With DFT (r2SCAN), we obtain for CuMg4Y (100) (space group Cmmm) a surface energy σ of 0.99 J m⁻².
Calculations on Ru5Si3 (041) (space group Pbam) (Ru2Si-terminated, with RuSi beneath) with DFT (r2SCAN) yield a surface energy σ of 2.18 J m⁻².